According to r2SCAN + SOC, conduction electrons in BiGaRh₂S₆ [No. 11] (remark: The undoped crystal's own electrons and holes change the coefficient by 10 μV/K or more up to 10¹⁸ per cm³ at 600 K and up to 10¹⁹ at 900 K, and the second set's often at heavier doping and lower temperature too. Those values hang on the gap, and on giving electrons and holes the same relaxation time. r2SCAN usually makes a gap too narrow. HSE06 gives these bands a gap of 1.55 eV) has a Seebeck coefficient at 600 K and a carrier concentration of 1e+18 cm⁻³ of -663 μV/K, a Seebeck coefficient at 600 K and a carrier concentration of 1e+19 cm⁻³ of -477 μV/K, a Seebeck coefficient at 600 K and a carrier concentration of 1e+20 cm⁻³ of -280 μV/K and a Seebeck coefficient at 600 K and a carrier concentration of 1e+21 cm⁻³ of -101 μV/K.
According to r2SCAN, ScIn₃S₆ [No. 146] has a Fröhlich coupling constant α for holes of 1.57, an E_bind of the hole polaron of 60 meV, a polaronic hole mass of 1.4 m_e and an average ħω_LO of 38 meV.
At the r2SCAN level, Sc4SiS2 [Cmcm] shows an unscreened Drude plasma energy of 2.40 eV, a smallest eigenvalue of the unscreened plasma frequency tensor of 1.97 eV, a position of the lowest plasmon resonance of 17.56 eV, a solar-weighted absorptance of an optically thick sample of 52 %, a light transmittance τv of a 10 nm layer of 36 % and a width of the hyperbolic region of 0.00 eV.
At the HSE06 + SOC level, mobile holes (h⁺) in In₂S₃ [No. 36] shows a maximum PF/τ at 300 K of 37 ×10¹⁰ W/(m K² s), a maximum PF/τ at 600 K of 68 ×10¹⁰ W/(m K² s) and a maximum PF/τ at 900 K of 82 ×10¹⁰ W/(m K² s).
According to r2SCAN, CaAu3Zn2 [Cmcm] has a ΔHf of -0.50 eV atom⁻¹.
At the r2SCAN level, C₁₉H₁₅NO₂S [No. 2] shows a r2SCAN gap without SOC of 2.33 eV.
At the r2SCAN level, the (110) surface of Th2Tl [I4/mcm] (ending in half a plane of Th over 2 Tl and, on the other side, ending in half a plane of Th over 2 Th) shows a surface energy γ̄ (mean of top and bottom surfaces) of 1.26 J/m² and a tensile surface stress averaged over both faces and all in-plane directions of 1.4 N/m.
According to r2SCAN, Ba2Ta2O7 [Cmcm] (at 300 K) has a cubic anharmonic force as a percentage of the harmonic force at classical thermal displacements of 15, a percent of heat-carrying phonon scattering due to four-phonon processes of 7 and a percentage of κ_lat carried by phonon coherences of 14.
According to r2SCAN+rVV10, InGaS₃ [No. 36] has a mean force-constant self-term for In of 130 N/m, a mean force-constant self-term for Ga of 180 N/m and a mean force-constant self-term for S of 137 N/m.
At the r2SCAN level, Rb₂SrSn₂Se₄ [No. 12] (remark: doubtful) shows an average high-frequency dielectric constant of 6.426 and a directionally averaged long-wavelength refractive index of 2.535.
At the r2SCAN level, La5CO4 [I4/m] shows a C11 of 229 GPa, a C12 of 78.5 GPa, a C13 of 66.1 GPa, a C33 of 234 GPa, a C44 of 54.2 GPa and a C66 of 65.3 GPa.
At the r2SCAN level, BaCa₂Zn₂ [No. 65] shows a Ca quadrupolar coupling constant CQ (absolute value) of 1.44 MHz, a highest nuclear quadrupole resonance frequency of calcium of 0.309 MHz, an EFG tensor eigenvalue Vzz for Zn of -3.73 ×10²¹ V/m², an EFG asymmetry (Zn) of 0.21, a Zn quadrupolar coupling constant CQ (absolute value) of 11.0 MHz and a highest nuclear quadrupole resonance frequency of zinc of 3.28 MHz.
According to r2SCAN+D4, with independent particles, Sb₄Te₂S [No. 166] has a film extinction coefficient at 248 nm of 2.43 and an index of refraction of the film at 248 nm of 0.93.
According to PBEsol, a neutral O interstitial in Ti9ZnIn2 [P4/mmm] (24-atom cell) has an electronic DOS in a window of about ±0.4 eV centered on the Fermi energy of 1.136 states/eV per atom.
At the HSE06 + SOC level, conduction electrons in Cs₂P₃ [No. 69] shows a Seebeck coefficient at 900 K and a carrier concentration of 1e+18 cm⁻³ of -693 μV/K, a Seebeck coefficient at 900 K and a carrier concentration of 1e+19 cm⁻³ of -496 μV/K, a Seebeck coefficient at 900 K and a carrier concentration of 1e+20 cm⁻³ of -301 μV/K and a Seebeck coefficient at 900 K and a carrier concentration of 1e+21 cm⁻³ of -118 μV/K.
According to r2SCAN, SnGeO₃ [No. 148] has an average ħω_LO of 38 meV.
According to r2SCAN+rVV10, SnO₂Se₂Cl₈ [No. 15] has a calculated Eg of 3.14 eV.
At the HSE06 level, Cu₂MgSiSe₄ [No. 121] shows a calculated direct gap Eg^dir of 2.01 eV and a calculated band gap in the presence of spin-orbit coupling of 1.98 eV.
According to r2SCAN, CsEr2Cu3Se5 [Cmcm] has a mean net atomic charge of Cs from Bader analysis of 0.78 e, a mean net atomic charge of Er from Bader analysis of 1.87 e, a mean net atomic charge of Cu from Bader analysis of 0.36 e and a mean net atomic charge of Se from Bader analysis of -1.12 e.
According to r2SCAN+rVV10, K₄U₃ZrSe₈ [No. 166] has a calculated Eg of 0.00 eV.
At the HSE06 level, Ba₃NiO₄ [No. 167] shows a ΔHf of -2.28 eV atom⁻¹.
According to r2SCAN, Y₈PtGa₂ [No. 12] has a resistivity–mean free path product along the worst axis of 47.5 ×10⁻¹⁶ Ω m².
At the r2SCAN+rVV10 with HSE06 band edges level, the P vacancy (VP) in Cd₂Sn₂AsP₃ [No. 5] (site 4c at 0.25 0.26 0.74, in the growth that favours it most) (remark: further charges may be stable) shows a defect formation energy at the valence band maximum (q = 0) of 1.38 eV, a defect formation energy at the valence band maximum (q = -1) of 2.11 eV and a defect formation energy at the valence band maximum (q = -2) of 3.64 eV.
At the r2SCAN+rVV10 level, Ba3ScTe5 [P63/mcm] shows a light transmittance τv of a 10 nm layer of 62 %, a width of the hyperbolic region of 0.79 eV and a ⟨ε2^inter⟩ (800–2500 nm) of 1.2.